Simulation summary

Crystal  Space group  Method  Result
MgHfF6  R-3  r²SCAN+rVV10  minimum optical phonon frequency at q = 0 113 cm^-1; ω_max(Γ) with LO–TO splitting 647 cm^-1
Ga4GeS4  I-4  r²SCAN+rVV10  minimum optical phonon frequency at q = 0 98 cm^-1; ω_max(Γ) with LO–TO splitting 367 cm^-1; dielectric factor 1/ε∞ − 1/ε0 in the Fröhlich coupling 0.0453
RbMgAlF6  Imma  r²SCAN+rVV10  minimum optical phonon frequency at q = 0 31 cm^-1; ω_max(Γ) with LO–TO splitting 723 cm^-1
CsKPtP2  Cmcm  r²SCAN+rVV10  minimum optical phonon frequency at q = 0 49 cm^-1; ω_max(Γ) with LO–TO splitting 510 cm^-1